| Crystal | Space group | Functional | Total magnetic moment [μB/formula unit] |
|---|---|---|---|
| rhombohedral SrCu9Al4 | R-3m, No. 166 | r²SCAN | 0.00 |